Simulation summary

Al4PAsSb2 (R3m) by CAM-B3LYP+SOC => unit cell volume (hexagonal axes) 607.4 Å³, number of atoms in the cell 24, volume per atom 25.31 Å³
TlGaTe2 (Ama2) by PBEsol => unit cell volume 611.0 Å³, number of formula units Z 4, volume per atom 38.19 Å³